cadmium indium sulfide (CdIn₂S₄) (No. 121), +1.5% [001]/[100] shear strain
functional: r2SCAN
remark: without LO-TO splitting
highest Γ-point phonon frequency: 326 1/cm
experiment: unstrained CdIn2S4 (spinel, Fd-3m): highest zone-centre phonon = 366 cm⁻¹ (single crystal, Raman, A1g mode)

Na₂TiCl₄ (No. 55)
functional: r2SCAN+U
remark: without LO-TO splitting
highest Γ-point phonon frequency: 289 1/cm